Computed values

PBEsol predicts that M-YTaO4 in C2/c has a unit-cell volume (24 atoms) of 289.8 Å³.
PBEsol predicts that Cd2HgSSe2 in P3m1 has a unit-cell volume (6 atoms) of 163.1 Å³.